DFT results

r2SCAN+U gives Fe2Pt2O7 (Fd-3m, #227) a vibrational Helmholtz free energy at 50 K of 72 meV per atom, a vibrational Helmholtz free energy at 100 K of 71 meV per atom, a vibrational Helmholtz free energy at 200 K of 63 meV per atom, a vibrational Helmholtz free energy at 298 K of 48 meV per atom, a vibrational Helmholtz free energy at 600 K of -33 meV per atom and a vibrational Helmholtz free energy at 1000 K of -195 meV per atom. r2SCAN+rVV10 gives POF (P21, #4) a vibrational Helmholtz free energy at 50 K of 76 meV per atom, a vibrational Helmholtz free energy at 100 K of 73 meV per atom, a vibrational Helmholtz free energy at 200 K of 60 meV per atom, a vibrational Helmholtz free energy at 298 K of 40 meV per atom, a vibrational Helmholtz free energy at 600 K of -53 meV per atom and a vibrational Helmholtz free energy at 1000 K of -230 meV per atom. DFT-r2SCAN gives cobalt distannide (I4/mcm, #140) a vibrational Helmholtz free energy at 50 K of 24 meV per atom, a vibrational Helmholtz free energy at 100 K of 19 meV per atom, a vibrational Helmholtz free energy at 200 K of -4 meV per atom, a vibrational Helmholtz free energy at 298 K of -38 meV per atom, a vibrational Helmholtz free energy at 600 K of -187 meV per atom and a vibrational Helmholtz free energy at 1000 K of -444 meV per atom. DFT-r2SCAN predicts that Al8SbAs7 (F-43m) has a vibrational Helmholtz free energy at 50 K of 43 meV per atom, a vibrational Helmholtz free energy at 100 K of 40 meV per atom, a vibrational Helmholtz free energy at 200 K of 26 meV per atom, a vibrational Helmholtz free energy at 298 K of 2 meV per atom, a vibrational Helmholtz free energy at 600 K of -112 meV per atom and a vibrational Helmholtz free energy at 1000 K of -321 meV per atom.